Computed values

1. Ca4NiAg [C2/c]: r2SCAN formation energy relative to the convex hull 61 meV per atom, atomization energy per atom 2.74 eV per atom, DOS at the Fermi level 0.57 per eV per atom, unenhanced Sommerfeld coefficient γ 7.98 mJ/(mol K²), ρ 3.08 g/cm3
2. CaLaCo4As4 [P4/mmm], (101) surface, 3.7 Å film: PBEsol+DMFT γ_el 91.43 mJ/(mol K²)